Simulation summary

NaI3O8 (P-4), Na-site vacancy, Wyck. 1c, x/a = 0.5, y/b = 0.5, z/c = 0 by HSE06 => trap level Et − Ev (3+/−) 1.45 eV, trap depth Ec − Et (3+/−) 3.20 eV
SnSi2O6 (C2/c) by r2SCAN => per-axis rms displacement of Sn atoms from equilibrium at 298 K 0.061 Å, per-axis rms displacement of Si atoms from equilibrium at 298 K 0.065 Å, per-axis rms displacement of O atoms from equilibrium at 298 K 0.085 Å
Sn4SSeTe2 (R3m), (11-20) plane strained biaxially by +2.4% by revPBE0 (remark: doubtful: the cells may differ in a second way, such as a distortion that only some of them made, so their differences needn't come from the stated change) => theoretical minimum direct band gap 1.190 eV, strain-induced change in total energy 5.585 meV atom⁻¹
In2GeTe3 (Imm2) by r2SCAN => theoretical band gap Eg 0.00 eV
Ba2SrCaSb2O (Immm) by r2SCAN+rVV10 => mean on-site interatomic force constant (IFC) for Ba 59 N/m, mean on-site interatomic force constant (IFC) for Sr 97 N/m, mean on-site interatomic force constant (IFC) for Ca 70 N/m, mean on-site interatomic force constant (IFC) for Sb 71 N/m, mean on-site interatomic force constant (IFC) for O 70 N/m
hafnium cobalt silicide Hf2Co3Si4 (Cmce) by r2SCAN => partial DOS of Hf 5d states at EF per eV and Hf atom 0.57, partial DOS of Co 3d states at EF per eV and Co atom 0.65, partial DOS of Si 3p states at EF per eV and Si atom 0.16
In3AlAs3Sb (R3m) by r2SCAN (remark: doubtful) => lattice thermal conductivity κL along c at 300 K 8.683 W/(m·K)
BaSr3Ga (C2/m) by r2SCAN => bulk modulus K 16 GPa